Task: estimate the r2SCAN+rVV10 result for tetragonal Al₂I₃Li₄SbTe₂ (space group No. 115).
Answer: average volume per atom 30.5 Å^3/atom

Task: estimate the HSE06 hybrid DFT result for a random alloy of LuMn₀.₇₅Ni₀.₂₅O₃ (space group No. 14).
Answer: calculated E_gap 1.47 eV

Task: estimate the r2SCAN meta-GGA result for tetragonal AlNiPtRh (space group No. 119).
Answer: d ln M/d ln V 0.90 and bulk modulus (K) 220 GPa

Task: estimate the r2SCAN+rVV10 with HSE06 band edges result for a Sb antisite on the Te site (SbTe) in orthorhombic SbScTe₃ (space group No. 62) (growth environment most conducive to this defect, lattice site 4c (0.29, 0.25, 0.21)).
Answer: defect formation energy of the 0 charge state for EF at the valence band edge 0.92 eV and defect formation energy of the -1 charge state for EF at the valence band edge 1.09 eV

Q: What does r2SCAN meta-GGA give for orthorhombic Cu₃PtSr₂ (space group No. 25)?
A: The Cu–Cu nearest-neighbor distance is 2.41 Å, the Pt–Cu nearest-neighbor distance is 2.49 Å, the Sr–Cu nearest-neighbor distance is 3.20 Å and the Sr–Pt nearest-neighbor distance is 3.20 Å.

Q: What does r2SCAN meta-GGA give for TiNi2Cu (space group Pmmn)?
A: The single-crystal elastic constant C11 is 341 GPa, the single-crystal elastic constant C12 is 108 GPa, the single-crystal elastic constant C13 is 131 GPa, the single-crystal elastic constant C22 is 321 GPa, the single-crystal elastic constant C23 is 147 GPa and the single-crystal elastic constant C33 is 308 GPa.

Task: estimate the r2SCAN meta-GGA result for the 193Ir Mössbauer spectrum of tetragonal IrPt₂Rh₅ (space group No. 139).
Answer: Ir IS vs. Ir metal 0.76 mm/s

Q: What does r2SCAN meta-GGA give for tetragonal Ga₅RhRu₄ (space group No. 123)?
A: The enthalpy of formation is -0.42 eV/atom.